compound, symmetry, theory, result
Li2TlGaO4, "I-42m, #121", r2SCAN + SOC, valence spin splitting 0.00 meV; conduction spin splitting 0.00 meV; conduction spin splitting coefficient α 0.05 eV Å
CaAu2F8, "P4/mcc, #124", r2SCAN + SOC, valence spin splitting 0.00 meV; valence spin splitting coefficient α 0.00 eV Å; conduction spin splitting 0.00 meV; conduction spin splitting coefficient α 0.00 eV Å
C15H13N5O2, "Pc, #7", r2SCAN + SOC, valence spin splitting 0.00 meV; conduction spin splitting 0.00 meV
C13H12ClN3O4, "C2/c, #15", r2SCAN + SOC, valence spin splitting 0.00 meV; valence spin splitting coefficient α 0.00 eV Å; conduction spin splitting 0.00 meV; conduction spin splitting coefficient α 0.00 eV Å
Ca5Ge2As6, "Pbam, #55", r2SCAN + SOC, valence spin splitting 0.00 meV; valence spin splitting coefficient α 0.00 eV Å; conduction spin splitting 0.00 meV; conduction spin splitting coefficient α 0.00 eV Å
Sr6ScAl(BO3)6, "R-3, #148", r2SCAN + SOC, valence spin splitting 0.00 meV; valence spin splitting coefficient α 0.00 eV Å; conduction spin splitting 0.00 meV; conduction spin splitting coefficient α 0.00 eV Å
Li4TiTe3O12, "P2, #3", r2SCAN + SOC, valence spin splitting 3 meV; conduction spin splitting 0.00 meV
Li8Sb2Te, Immm, r2SCAN + SOC, valence spin splitting 0.00 meV; valence spin splitting coefficient α 0.00 eV Å; conduction spin splitting 0.00 meV; conduction spin splitting coefficient α 0.00 eV Å
Ba2CaMg3F12, "R-3m, #166", r2SCAN + SOC, valence spin splitting 0.00 meV; valence spin splitting coefficient α 0.00 eV Å; conduction spin splitting 0.00 meV; conduction spin splitting coefficient α 0.00 eV Å
Ag5AsSe4, P1, r2SCAN + SOC, valence spin splitting 35 meV; valence spin splitting coefficient α 0.20 eV Å; conduction spin splitting 0.00 meV; conduction spin splitting coefficient α 0.11 eV Å
Ca2LuSbO6, "R-3, #148", r2SCAN + SOC, valence spin splitting 0.00 meV; valence spin splitting coefficient α 0.00 eV Å; conduction spin splitting 0.00 meV; conduction spin splitting coefficient α 0.00 eV Å
Mg2Te2O7, Cm, r2SCAN + SOC, valence spin splitting 4 meV; valence spin splitting coefficient α 0.14 eV Å; conduction spin splitting 6 meV; conduction spin splitting coefficient α 0.12 eV Å
Ba3Mo2O6N2, "R-3m, #166", r2SCAN + SOC, valence spin splitting 0.00 meV; valence spin splitting coefficient α 0.00 eV Å; conduction spin splitting 0.00 meV; conduction spin splitting coefficient α 0.00 eV Å
Rb2SnCl2F2, "I4/mmm, #139", r2SCAN + SOC, valence spin splitting 0.00 meV; valence spin splitting coefficient α 0.00 eV Å; conduction spin splitting 0.00 meV; conduction spin splitting coefficient α 0.00 eV Å
RbLiPtCl6, "P312, #149", r2SCAN + SOC, valence spin splitting 150 meV; conduction spin splitting 19 meV
C7H11NO5, "P-1, #2", r2SCAN + SOC, valence spin splitting 0.00 meV; valence spin splitting coefficient α 0.00 eV Å; conduction spin splitting 0.00 meV; conduction spin splitting coefficient α 0.00 eV Å
gittinsite (CaZrSi2O7), -, r2SCAN + SOC, valence spin splitting 0.00 meV; conduction spin splitting 0.00 meV
RbAg2AsS4, "I222, #23", r2SCAN + SOC, valence spin splitting 0.00 meV; conduction spin splitting 0.00 meV
BaPbF6 (barium hexafluoroplumbate), "R-3m, #166", r2SCAN + SOC, valence spin splitting 0.00 meV; valence spin splitting coefficient α 0.00 eV Å; conduction spin splitting 0.00 meV; conduction spin splitting coefficient α 0.00 eV Å
CsRbTeF6, "P3, #143", r2SCAN + SOC, valence spin splitting 3 meV; conduction spin splitting 110 meV
YAuS2, "C2/c, #15", r2SCAN + SOC, valence spin splitting 0.00 meV; valence spin splitting coefficient α 0.00 eV Å; conduction spin splitting 0.00 meV; conduction spin splitting coefficient α 0.00 eV Å
CaAl2SiO6, "C2, #5", r2SCAN + SOC, valence spin splitting 3 meV; conduction spin splitting 0.00 meV
ScPSe2S2, "P-1, #2", r2SCAN + SOC, valence spin splitting 0.00 meV; valence spin splitting coefficient α 0.00 eV Å; conduction spin splitting 0.00 meV; conduction spin splitting coefficient α 0.00 eV Å
Cs3AcV2O8, "P-3m1, #164", r2SCAN + SOC, valence spin splitting 0.00 meV; valence spin splitting coefficient α 0.00 eV Å; conduction spin splitting 0.00 meV; conduction spin splitting coefficient α 0.00 eV Å
CsAtCl6, "R-3m, #166", r2SCAN + SOC, valence spin splitting 0.00 meV; valence spin splitting coefficient α 0.00 eV Å; conduction spin splitting 0.00 meV; conduction spin splitting coefficient α 0.00 eV Å
Ge2N3H, "Cmc21, #36", r2SCAN + SOC, valence spin splitting 7 meV; conduction spin splitting 0.00 meV
FrCaAsO4, P21/m, r2SCAN + SOC, valence spin splitting 0.00 meV; valence spin splitting coefficient α 0.00 eV Å; conduction spin splitting 0.00 meV; conduction spin splitting coefficient α 0.00 eV Å
nitronium nitrate (nitric anhydride), -, r2SCAN + SOC, valence spin splitting 0.00 meV; valence spin splitting coefficient α 0.00 eV Å; conduction spin splitting 0.00 meV; conduction spin splitting coefficient α 0.00 eV Å
C16H12BrNO2, "P-1, #2", r2SCAN + SOC, valence spin splitting 0.00 meV; valence spin splitting coefficient α 0.00 eV Å; conduction spin splitting 0.00 meV; conduction spin splitting coefficient α 0.00 eV Å
C20H11Br2NO2, P-1, r2SCAN + SOC, valence spin splitting 0.00 meV; valence spin splitting coefficient α 0.00 eV Å; conduction spin splitting 0.00 meV; conduction spin splitting coefficient α 0.00 eV Å
Na3WO3F3, "R3, #146", r2SCAN + SOC, valence spin splitting 5 meV; conduction spin splitting 0.00 meV
C12H6F6N2O, "C2/c, #15", r2SCAN + SOC, valence spin splitting 0.00 meV; valence spin splitting coefficient α 0.00 eV Å; conduction spin splitting 0.00 meV; conduction spin splitting coefficient α 0.00 eV Å